At the HSE06 + SOC level, mobile electrons in AlInSb₂ (space group R3m, rhombohedral) shows a highest power factor normalised by the relaxation time at room temperature of 9.3 ×10¹⁰ W/(m K² s), a highest power factor normalised by the relaxation time at 600 K of 39 ×10¹⁰ W/(m K² s) and a highest power factor normalised by the relaxation time at 900 K of 86 ×10¹⁰ W/(m K² s). At the DFT (r2SCAN) level, Ag₆MgSr₁₂ (space group Im3̄, cubic) (remark: metallic, and in good metals electrons carry most of the heat) shows a Pugh ratio (K/G) of 2.23, a longitudinal elastic wave velocity (vl) of 2.80 km/s, a shear wave velocity of 1.48 km/s, an average sound velocity of 1.66 km/s, a θ_Debye of 146 K and a lower limit of lattice thermal conductivity of 0.28 W/(m K). According to DFT (r2SCAN), LaYRhGa (space group Amm2) has an Im ε_inter at ħω = 0.5 eV of 39, an Im ε_inter at ħω = 0.75 eV of 27, an Im ε_inter at ħω = 1 eV of 22, an Im ε_inter at ħω = 1.25 eV of 32, an Im ε_inter at ħω = 1.5 eV of 25 and an Im ε_inter at ħω = 2 eV of 18. According to r2SCAN + SOC, ZnCuYAs₂ (space group P3m1, trigonal) (remark: The undoped crystal's own electrons and holes change the coefficient by 10 μV/K or more up to 10¹⁸ per cm³ at 300 K, up to 10¹⁹ at 600 K and up to 10²⁰ at 900 K, and the second set's often at heavier doping and lower temperature too. Those values hang on the gap, and on giving electrons and holes the same relaxation time. r2SCAN usually makes a gap too narrow. HSE06 gives these bands a gap of 0.37 eV) has a thermoelectric power of the undoped crystal at room temperature of 33 uV/K, a thermoelectric power of the undoped crystal at 600 K of 8 uV/K and a thermoelectric power of the undoped crystal at 900 K of 5 uV/K. According to DFT (r2SCAN), Zr2Ge3 (space group Pmma) has a net magnetic moment μ of 0.00 μ_B/atom. At the DFT (r2SCAN) level, Al₄Pt₃RuY₂ (space group P4̄m2, tetragonal) shows a resistivity × MFP, worst axis of 24.3 ×10⁻¹⁶ Ω m². According to DFT (r2SCAN), Yb₂O₂CN₂ (space group P3̄m1, trigonal) has a net magnetic moment μ of 0.29 μ_B/atom. According to DFT (PBEsol), lithium niobate-type TiMgO₃ has an electron effective mass of 1.82 m_e. At the r2SCAN+U level, V2SiO5 (space group Fddd) (at 600 K) shows a cutoff frequency for 50% of the phonon heat transport of 125 cm-1 and a cutoff frequency for 90% of the phonon heat transport of 288 cm-1. At the r2SCAN+rVV10 level, the (100) surface of Co₂LaP₂ (space group P4/nmm, tetragonal) (slab thickness = 4.0 Å) (remark: doubtful) shows a work function of 3.31 eV. According to Stillinger-Weber (force field), Cd2HgZnSe4 (space group P-4m2) has a C44 of 29.45 GPa, a Poisson's ratio from the Hill-averaged bulk and shear moduli of 0.294, a longitudinal acoustic velocity (polycrystalline average) of 3.806 km/s, a polycrystalline shear wave velocity of 2.057 km/s and a ΘD (elastic) of 229.3 K. According to DFT (r2SCAN), YZnAl2 (space group Cmcm) has a mean imaginary part of the interband dielectric function from 800 to 2500 nm of 36.